[DFT (r2SCAN)] NiCu2Al3 in R-3m: unit cell volume (hexagonal axes, 36 atoms) = 469.8 Å³